First-principles data

At the r²SCAN+rVV10 with HSE06 band edges level, S on Se's site in 2H-MoSeS in P63mc (in the growth that favours it most) shows a formation energy with Fermi level in mid gap of -0.02 eV.

According to r²SCAN with HSE06 band edges, interstitial H in Li4Ca2MgSi2N6 in C2/m (in the growth that favours it most) has a formation energy with Fermi level in mid gap of 1.49 eV.

At the r²SCAN with HSE06 band edges level, Mg-site Hf in ordered Mg0.125Zn0.875Se in F-43m (under the most favorable growth conditions for the defect) (remark: further charges may be stable) shows a formation energy with Fermi level in mid gap of 1.05 eV.

According to r²SCAN+rVV10 with HSE06 band edges, Te-site F in BiGeTe3 in P-31m (under the most favorable growth conditions for the defect) has a formation energy with Fermi level in mid gap of 0.94 eV.

At the r²SCAN+rVV10 with HSE06 band edges level, a S-on-Se antisite in ordered SrSe0.75S0.25 in P4/mmm (2g site at (0, 0, 0.25), under growth conditions most favorable to the defect) shows a formation energy with Fermi level in mid gap of 0.04 eV.

At the r²SCAN with HSE06 band edges level, a H interstitial in β-yttrium(III) fluoride (under the most favorable growth conditions for the defect) shows a formation energy with Fermi level in mid gap of 1.88 eV.

According to r²SCAN with HSE06 band edges, a H interstitial in Pb5Ti5O14 in P1 (under the most favorable growth conditions for the defect) (remark: further charges may be stable) has a formation energy with Fermi level in mid gap of 0.21 eV.

At the r²SCAN with HSE06 band edges level, a Sb-on-As antisite in ordered GaSb0.125As0.875 in F-43m (Wyckoff site 4b, x = 0.5, y = 0.5, z = 0.5, growth conditions minimizing the defect formation energy) shows a formation energy with Fermi level in mid gap of 0.13 eV.

According to r²SCAN+rVV10 with HSE06 band edges, Mg-site Sc in zincblende magnesium telluride (under the most favorable growth conditions for the defect) has a formation energy with Fermi level in mid gap of 0.59 eV.

At the r²SCAN with HSE06 band edges level, S-site F in pyrite-type CdS2 (under the most favorable growth conditions for the defect) shows a formation energy with Fermi level in mid gap of 0.34 eV.

At the r²SCAN+rVV10 with HSE06 band edges level, the C vacancy in C4H4CaO6 (anhydrous calcium tartrate) in C2/c (8f site at (0.17, 0.19, 0.78), in equilibrium with the host's decomposition products) (remark: further charges may be stable) shows a formation energy with Fermi level in mid gap of 0.43 eV.

At the r²SCAN with HSE06 band edges level, the S vacancy in CaIn2S4 (calcium indium sulfide) in Cccm (8k position, fractional coordinates 0.25, 0.25, 0.18, growth optimized for forming this defect) (remark: further charges may be stable) shows a formation energy with Fermi level in mid gap of 1.44 eV.

At the r²SCAN with HSE06 band edges level, Cu-site Cr in AgCuCdSiSe4 in I-4 (under the most favorable growth conditions for the defect) (remark: further charges may be stable) shows a formation energy with Fermi level in mid gap of 1.35 eV.

According to r²SCAN+rVV10 with HSE06 band edges, F on Te's site in Ag2MgSiTe4 in I-42m (in the growth that favours it most) has a formation energy with Fermi level in mid gap of 2.25 eV.

According to r²SCAN with HSE06 band edges, interstitial H in β-PtO2 in Pnnm (in equilibrium with the phases into which the crystal would decompose) (remark: further charges may be stable) has a formation energy with Fermi level in mid gap of 0.52 eV.

According to r²SCAN with HSE06 band edges, Zn-site Li in pyroxene CaZnGe2O6 (under the most favorable growth conditions for the defect) (remark: further charges may be stable) has a formation energy with Fermi level in mid gap of 0.96 eV.

According to r²SCAN with HSE06 band edges, Te-site Sb in MgTe2O5 in Pbcn (under the most favorable growth conditions for the defect) (remark: further charges may be stable) has a formation energy with Fermi level in mid gap of 0.61 eV.

At the r²SCAN+rVV10 with HSE06 band edges level, Mo-site Re in ordered W0.5Mo0.5Se2 in P-6m2 (under the most favorable growth conditions for the defect) shows a formation energy with Fermi level in mid gap of 0.78 eV.

According to r²SCAN with HSE06 band edges, B-site Si in Mg2(BO3)F in Pnma (under the most favorable growth conditions for the defect) has a formation energy with Fermi level in mid gap of 2.10 eV.

At the r²SCAN+rVV10 with HSE06 band edges level, S-site N in InS (indium(II) sulfide) in R3m (Wyckoff position 3a at (0, 0, 0.29), chemical potentials most favourable to the defect) shows a formation energy with Fermi level in mid gap of 2.31 eV.

At the r²SCAN+rVV10 with HSE06 band edges level, K-site Ba in RbKS in Pnma (under the most favorable growth conditions for the defect) shows a formation energy with Fermi level in mid gap of -0.28 eV.

According to r²SCAN with HSE06 band edges, O-site N in carlfriesite (CaTe3O8) (at (0.1, 0.09, 0.41), Wyckoff 8f, defect E_form minimized over allowed chemical potentials) has a formation energy with Fermi level in mid gap of 3.68 eV.

According to r²SCAN+rVV10 with HSE06 band edges, S-site As in 1T-platinum disulphide in P-3m1 (under the most favorable growth conditions for the defect) has a formation energy with Fermi level in mid gap of 0.82 eV.

According to r²SCAN with HSE06 band edges, Na vacancy in Na2Ge3P3 in C2/m (site 4i at 0.17 0 0.36, in the growth that favours it most) (remark: further charges may be stable) has a formation energy with Fermi level in mid gap of 0.41 eV.

According to r²SCAN with HSE06 band edges, an O-on-Se antisite in LaBiCu2O2Se2 in P4mm (Wyckoff site 1b, x = 0.5, y = 0.5, z = 0.82, growth conditions minimizing the defect formation energy) has a formation energy with Fermi level in mid gap of 1.22 eV.

At the r²SCAN+rVV10 with HSE06 band edges level, Ga-site Mg in ordered Ga0.875Al0.125Sb in F-43m (24g site at (0.0, 0.25, 0.25), under growth conditions most favorable to the defect) shows a formation energy with Fermi level in mid gap of 0.36 eV.

At the r²SCAN with HSE06 band edges level, a Sr-on-In antisite in SrCuInS3 in P21/m (under the most favorable growth conditions for the defect) (remark: further charges may be stable) shows a formation energy with Fermi level in mid gap of 0.17 eV.

According to r²SCAN with HSE06 band edges, Sn on C's site in Si2(CN2)N2 in Aea2 (in equilibrium with the phases into which the crystal would decompose) (remark: further charges may be stable) has a formation energy with Fermi level in mid gap of 4.18 eV.

According to r²SCAN+rVV10 with HSE06 band edges, Cd-site Pm in AgCuCdSiTe4 in I-4 (under the most favorable growth conditions for the defect) has a formation energy with Fermi level in mid gap of 1.93 eV.

According to r²SCAN with HSE06 band edges, O-site N in SrBi6O4(PO4)4 in P-1 (Wyckoff position 2i (0.32, 0.91, 0.9), at the chemical potential limit that most favours the defect) (remark: further charges may be stable) has a formation energy with Fermi level in mid gap of 2.42 eV.

At the r²SCAN with HSE06 band edges level, F on O's site in BaCu2O2 in I41/amd (in the growth that favours it most) shows a formation energy with Fermi level in mid gap of 2.49 eV.

At the r²SCAN with HSE06 band edges level, Se-site F in Cu2GeSe3 (copper germanium selenide) in Cc (Wyckoff position 4a at (0.38, 0.08, 0.13), chemical potentials most favourable to the defect) (remark: further charges may be stable) shows a formation energy with Fermi level in mid gap of 1.69 eV.